Simulation summary

CaBe2Ge2-type LaNi2As2, (1 1 2) face, spin-unpolarized by r²SCAN → workfunction 3.87 eV
monoclinic V2P5O16 (P2/c, No. 13), (0 1 1) face, O-terminated, with O (out of PO), O, P (out of PO) and PO beneath by r²SCAN → workfunction 7.33 eV
Hf3ZrGa2 (Fmm2), (111) surface, ending in Hf over Ga, Hf and Zr by r²SCAN → workfunction 3.74 eV
tetragonal NbAlC (P4/nmm, No. 129), (1 1 0) face, slab thickness = 8.9 Å by GGA-PBEsol → workfunction 3.87 eV
tetragonal Ba2Mg3In5 (P-4m2, No. 115), (0 0 1) face, terminated by a half layer of Ba, with In beneath by r²SCAN → workfunction 2.36 eV
hexagonal Co7Ge4 (P-6m2, No. 187), (10-10) face, CoGe2-terminated, with Co2Ge2 beneath by r²SCAN → workfunction 4.38 eV
cubic La3GaO (Pm-3m, No. 221), (1 1 0) face by r²SCAN+rVV10 → workfunction 2.56 eV
rock-salt TiC (Fm-3m), (111) surface, ending in half a plane of Ti over C by r²SCAN → workfunction 2.50 eV [measured: work function 4.7 eV ((111) face)]
tetragonal Li2MgGa (P4/nmm, No. 129), (3 1 2) face by r²SCAN → workfunction 3.21 eV
monoclinic Ta2Ni7 (C2/m, No. 12), (0 1 1) face, spin-unpolarized by r²SCAN → workfunction 4.40 eV
orthorhombic Nb8Fe (Fmmm, No. 69), (0 1 0) face, slab thickness = 19.4 Å by r²SCAN → workfunction 3.91 eV
trigonal LaYPt2Ga2 (P-3m1, No. 164), (0001) face, PtGa-terminated, with Y beneath by r²SCAN → workfunction 4.47 eV
orthorhombic Ta2N3 (Cmcm, No. 63), (0 1 1) face by r²SCAN → workfunction 4.44 eV
tetragonal Pd2Si (dipalladium silicide) (P4/nmm, No. 129), (1 0 0) face, slab thickness = 5.6 Å by LDA → workfunction 4.74 eV [measured: Pd2Si (P-62m): work function 5.1 eV]
orthorhombic PaNi2OsBe2 (Cmmm, No. 65), (2 2 1) face, spin-unpolarized by r²SCAN → workfunction 4.15 eV
orthorhombic Sc2Ni4Ga3 (Cmce, No. 64), (1 3 1) face, spin-unpolarized by r²SCAN → workfunction 4.26 eV
LuNi4Cd (F-43m), (111) surface, ending in half a plane of Cd over Ni by r²SCAN → workfunction 4.07 eV
L10 MnIr, (1 0 1) face, MnIr-terminated, with MnIr beneath by r²SCAN → workfunction 4.90 eV
monoclinic HfTiMnNiSi2 (P21/m, No. 11), (1 0 1) face by r²SCAN+rVV10 → workfunction 4.11 eV
tetragonal YZr4N4 (I4/m, No. 87), (3 1 0) face by r²SCAN → workfunction 2.73 eV
Ti2B3 (Cmcm), (001) surface, ending in Ti2B3 over Ti2B3 by r²SCAN → workfunction 4.19 eV
rhombohedral Sc4IrNi2 (R-3m, No. 166), (0001) face, slab thickness = 14.4 Å by LDA → workfunction 2.80 eV
cubic MnInCr4S8 (F-43m, No. 216), (1 0 0) face, In-terminated, with Cr2S2 beneath by r²SCAN → workfunction 4.20 eV
Ti2MnGa (P4/mmm), (100) surface, ending in MnGa over 2 Ti by r²SCAN → workfunction 3.90 eV